| Crystal | Symmetry | Functional | Remark | Result |
|---|---|---|---|---|
| In₅P₄As | #119 | DFT-r2SCAN | - | cell volume 525.7 Å³; number of atoms in the cell 20; volume per atom 26.29 Å³ |
| LiY₅S₈ | #82 | DFT-r2SCAN | - | volume of the unit cell 574.6 Å³; number of formula units Z 2 |
| Nb₂Pt₃S₄Se₆ | #156 | rev-vdW-DF2 | - | cell volume V (Z = 1) 312.2 Å³ |
| Y3Co2Ge3 | Cmcm | DFT-r2SCAN | - | volume of the unit cell 611.5 Å³; number of atoms in the cell 32 |
| Y₄SnGe₃ | #8 | DFT-PBEsol | - | volume of the conventional unit cell 371.2 Å³; number of formula units Z 2; volume per atom 23.20 Å³ |
| ZrSnHf₂Si₄O₁₆ | #71 | DFT-r2SCAN | - | unit-cell volume 485.3 Å³; number of formula units Z 2; volume per atom 10.11 Å³ |
| hcp Pt | P63/mmc | GFN1-xTB (tight binding) | doubtful: it relaxed to a cell whose proportions differ from the given one's by over 8% | unit cell volume (2 atoms) 35.41 Å³ |
| TlVI₄ | #2 | r2SCAN+U+rVV10 | - | volume of the unit cell 435.7 Å³; number of atoms in the cell 12 |
| AlTe | #225 | DFT-HSE06 | - | unit cell volume (8 atoms) 196.8 Å³; volume per atom 24.60 Å³ |
| CaMg2Ga4 | I4/mmm | DFT-r2SCAN | - | volume of the conventional unit cell (14 atoms) 279.6 Å³ |
| VSi₂C₃ | #156 | DFT-HSE06 | - | unit cell volume (Z = 1) 64.20 Å³ |
| Sc2Ti3N4 | P-3m1 | DFT-r2SCAN | - | volume of the unit cell 100.9 Å³; number of atoms in the cell 9 |